r2SCAN shifted to the HSE06 gap predicts that CsRbSeF$_6$ (space group P3m1, no. 156) has a refractive index in the long-wavelength limit of 1.62, a high-frequency relative permittivity of 2.64, an index of refraction at 589 nm of 1.65, an optical anisotropy Δn in the long-wavelength limit of 0.043, a birefringence value (Δn) at λ = 589 nm of 0.045 and a constringence of 39.